First-principles data

Ba2AgIn (P4/mmm); r2SCAN meta-GGA; volume-specific absorption cross-section σ_abs/V of a small sphere in H₂O (400–700 nm): 30 μm²/μm³; volume-specific absorption cross-section σ_abs/V of a small sphere in H₂O (700–1350 nm): 9.0 μm²/μm³
YZn₁₂ (I4/mmm); r2SCAN meta-GGA; volume-specific absorption cross-section σ_abs/V of a small sphere in H₂O (400–700 nm): 8.0 μm²/μm³; volume-specific absorption cross-section σ_abs/V of a small sphere in H₂O (700–1350 nm): 3.9 μm²/μm³
ScZnSn (P63/mmc); r2SCAN meta-GGA; volume-specific absorption cross-section σ_abs/V of a small sphere in H₂O (400–700 nm): 13 μm²/μm³; volume-specific absorption cross-section σ_abs/V of a small sphere in H₂O (700–1350 nm): 3.2 μm²/μm³
Mg₆Ir₂Au (P3̄m1); r2SCAN meta-GGA; volume-specific absorption cross-section σ_abs/V of a small sphere in H₂O (400–700 nm): 18 μm²/μm³; volume-specific absorption cross-section σ_abs/V of a small sphere in H₂O (700–1350 nm): 5.5 μm²/μm³
Zn₃In₂Ga₄ (Fmmm); r2SCAN meta-GGA; volume-specific absorption cross-section σ_abs/V of a small sphere in H₂O (400–700 nm): 3.5 μm²/μm³; volume-specific absorption cross-section σ_abs/V of a small sphere in H₂O (700–1350 nm): 0.99 μm²/μm³
bcc niobium metal; r2SCAN meta-GGA; volume-specific absorption cross-section σ_abs/V of a small sphere in H₂O (400–700 nm): 13 μm²/μm³; volume-specific absorption cross-section σ_abs/V of a small sphere in H₂O (700–1350 nm): 4.6 μm²/μm³
MgIrZnSi (P63mc); r2SCAN meta-GGA; volume-specific absorption cross-section σ_abs/V of a small sphere in H₂O (400–700 nm): 13 μm²/μm³; volume-specific absorption cross-section σ_abs/V of a small sphere in H₂O (700–1350 nm): 5.5 μm²/μm³
Sc₄PtGa₁₂ (Im3̄m); r2SCAN meta-GGA; volume-specific absorption cross-section σ_abs/V of a small sphere in H₂O (400–700 nm): 13 μm²/μm³; volume-specific absorption cross-section σ_abs/V of a small sphere in H₂O (700–1350 nm): 3.6 μm²/μm³
Mg₇Ag₂Au₂ (Imm2); r2SCAN meta-GGA; volume-specific absorption cross-section σ_abs/V of a small sphere in H₂O (400–700 nm): 15 μm²/μm³; volume-specific absorption cross-section σ_abs/V of a small sphere in H₂O (700–1350 nm): 2.8 μm²/μm³
ZnMn₄S₈ (F4̄3m); r2SCAN meta-GGA; volume-specific absorption cross-section σ_abs/V of a small sphere in H₂O (400–700 nm): 16 μm²/μm³; volume-specific absorption cross-section σ_abs/V of a small sphere in H₂O (700–1350 nm): 8.8 μm²/μm³
Sr6PS2Br3 (C2/m); r2SCAN+rVV10; volume-specific absorption cross-section σ_abs/V of a small sphere in H₂O (400–700 nm): 4.5 μm²/μm³; volume-specific absorption cross-section σ_abs/V of a small sphere in H₂O (700–1350 nm): 36 μm²/μm³
MgZnGa₁₄ (Cmmm); r2SCAN meta-GGA; volume-specific absorption cross-section σ_abs/V of a small sphere in H₂O (400–700 nm): 2.0 μm²/μm³; volume-specific absorption cross-section σ_abs/V of a small sphere in H₂O (700–1350 nm): 0.58 μm²/μm³